Computed values

Ce1 O16 Th7 (No. 12); r²SCAN; static dielectric constant: 22.1
Ge1 Hg1 Se4 Sr1 (No. 40), T = 300 K; r2SCAN+rVV10; κ_lat: 0.55 W/m·K; κ_lat without phonon-isotope scattering: 0.55 W/m·K; κ_ph with boundary scattering for 100 nm grains: 0.48 W/m·K; thermal diffusivity of the lattice: 0.38 mm²/s; constant-volume volumetric heat capacity ρc_v: 1.43 MJ/(m³ K); anharmonic phonon linewidth as a percentage of phonon frequency (weighted by heat capacity): 7.5
Rh2AuSi (P4/mmm); r²SCAN; N(E_F) with SOC: 0.51 per eV per atom
As2 Ba1 Li1 Rh2 (No. 164); r²SCAN; magnitude of C_Q(Ba): 31.7 MHz; highest NQR transition frequency for Ba: 15.9 MHz; rhodium electric field gradient (V_zz): 4.78 ×10²¹ V/m²; quadrupole asymmetry parameter for rhodium: 0.00; arsenic electric field gradient (V_zz): -4.82 ×10²¹ V/m²; quadrupole asymmetry parameter for arsenic: 0.00
Pt6 Sc1 Sn1 (No. 123); r²SCAN; C11: 302 GPa; C12: 179 GPa; C13: 179 GPa; C33: 295 GPa; C44: 90.8 GPa; C66: 101 GPa
Cr2 Ga6 Zr3 (No. 59), j: 0.85, double counting: fixed, bands: pbesol, kelvin: 600; PBEsol+DMFT at 600 K with J = 0.85 eV and a fixed double counting; relative DMFT spectral weight of the magnetic ions at the poorer gap edge (taken as 0 for no gap or a gap set by a wide band): 0.00 %
Al2 Nb2 Zr1 (No. 127); r²SCAN; magnitude of C_Q(Nb): 57.3 MHz; highest NQR transition frequency for Nb: 9.45 MHz; aluminum electric field gradient (V_zz): 0.94 ×10²¹ V/m²; quadrupole asymmetry parameter for aluminum: 0.23; magnitude of C_Q(Al): 3.32 MHz; highest NQR transition frequency for Al: 0.985 MHz
S2 Zr1 (No. 166), (0001) slab, terminated by S over Zr, S and S; r2SCAN+rVV10; theoretical surface gap: 1.13 eV
F4 H2 K1 Tl1 (No. 97); r²SCAN; mean Bader basin volume V_Bader of K: 19.6 Å³; mean Bader basin volume V_Bader of Tl: 27.7 Å³; mean Bader basin volume V_Bader of H: 0.9 Å³; mean Bader basin volume V_Bader of F: 16.6 Å³
Ag1 Bi1 Cl6 Rb2 (No. 87), O_Cl center (4-fold site), substitution level 1/18; r²SCAN; unit cell dimension a: 7.280 Å; unit-cell edge length c: 10.98 Å; average distance from the dopant site to its 2 nearest neighbors: 2.103 Å; relative change in volume per atom: -3.687 %
alpha-Al2O3, In_Al center, at the chemical potential limit most favorable to the defect; r2SCAN with HSE06 band edges; formation energy (charge 0, Fermi level at VBM): 1.56 eV; formation energy (charge -1, Fermi level at VBM): 9.09 eV; formation energy (charge -2, Fermi level at VBM): 16.63 eV
Ca2 O6 Rh1 Ta1 (No. 14); r²SCAN; K_0: 188 GPa
In2 Sc3 Y3 (No. 47); r²SCAN; minimum Sc–Sc interatomic distance: 3.27 Å; closest Y–Sc contact distance: 3.27 Å; closest Y–In contact distance: 3.29 Å; minimum Y–Y interatomic distance: 3.35 Å
As1 Cu1 Pt1 Se2 (No. 36); r²SCAN; volume-normalised absorption cross-section of a small spherical particle in water over 400–700 nm: 13 μm²/μm³; volume-normalised absorption cross-section of a small spherical particle in water over 700–1350 nm: 3.7 μm²/μm³
Bi2 O6 S1 (No. 15); r²SCAN; F_vib(50 K): 72 meV atom⁻¹; F_vib(100 K): 69 meV atom⁻¹; F_vib(200 K): 56 meV atom⁻¹; F_vib(298 K): 36 meV atom⁻¹; F_vib(600 K): -62 meV atom⁻¹; F_vib(1000 K): -246 meV atom⁻¹
C6 Mo1 Ti5 (No. 12); r²SCAN; theoretical band gap: 0.00 eV
C10H6Br2AgI4N2 (No. 2), external pressure of 2 GPa; r2SCAN+D3(BJ)-ATM (remark: doubtful: the average over energy may be far from the value at the Fermi level itself, and can even change the other way); DOS within ~0.4 eV of E_F: 0.115 states/eV per atom
GeP2S6 (R3); r2SCAN+rVV10; mean atomic volume: 21.2 A^3/atom
MgTiHgGa (Pmmm); GGA-PBEsol; K_0: 93 GPa
Al1 Co2 Zr1 (No. 225), (110) slab, 4.2 Å thick film; HSE12s (remark: doubtful: it includes the strain energy of another functional's geometry); surface energy σ: 2.06 J m⁻²
Ti8Ta (I4/mmm); r²SCAN; lightness (L*): 76; CIELAB a*: 2; b* (CIELAB color): 1; C* value in CIELAB color space: 2
Mo1 N1 (No. 194), +1.2% biaxial strain parallel to (10-10); GGA-PBEsol; DOS within ~0.2 eV of E_F: 0.387 states/eV per atom; elastic strain energy: 7.076 meV atom⁻¹; average in-plane stress (σ_xx + σ_yy)/2 (tensile > 0): 9.397 GPa
VMo2O6 (P42/mnm); HSE; mean atomic volume: 10.7 A^3/atom
Fe1 Pt2 Ti1 (No. 139); HSE12s; theoretical band gap: 0.00 eV
amorphous Al2O3–SiO2–P2O5 (35.3 mol% Al2O3, 52.9 mol% SiO2, 11.8 mol% P2O5); r2SCAN+rVV10 (remark: a learned potential made the glass; this method failed its lab check; its conductivities tend to be low); thermal conductivity (Allen-Feldman, 600 K): 1.12 W/m·K
O3 W1 (No. 113); r²SCAN; tungsten electric field gradient (V_zz): 14.9 ×10²¹ V/m²; quadrupole asymmetry parameter for tungsten: 0.40
CdCl2(0001)/trigonal Pr2O3(0001); r2SCAN+rVV10 with HSE06 band edges (remark: 4f levels left out); E_v(film) - E_v(substrate): -2.44 eV; E_c(film) - E_c(substrate): -2.77 eV
YZr4S8 (R-3m); r²SCAN; volume-normalised absorption cross-section of a small spherical particle in water over 400–700 nm: 9.9 μm²/μm³; volume-normalised absorption cross-section of a small spherical particle in water over 700–1350 nm: 17 μm²/μm³
F6 Tc1 Tl1 (No. 166); r2SCAN shifted to the HSE06 gap; ordinary refractive index at 589 nm: 1.87; refractive index n in the crystallographic c direction at λ = 589 nm: 1.73
Te5 W1 (No. 63), (010) slab; r2SCAN+rVV10; electron work function: 4.39 eV
Ag1 O8 Pd1 S2 (No. 2); r²SCAN; C44: 27.3 GPa; C55: 23.8 GPa; C66: 26.4 GPa; C14: 7.0 GPa; C15: -2.6 GPa; C16: 4.3 GPa
Ba1 O3 Si1 (No. 15); r²SCAN; root mean square displacement (RMSD) of Ba along the crystallographic a axis at 298 K: 0.089 Å; b-axis RMS displacement of Ba at 298 K: 0.089 Å; root mean square atomic displacement (Ba, ∥ c, 298 K): 0.086 Å; root mean square displacement (RMSD) of Si along the crystallographic a axis at 298 K: 0.080 Å; b-axis RMS displacement of Si at 298 K: 0.080 Å; root mean square atomic displacement (Si, ∥ c, 298 K): 0.075 Å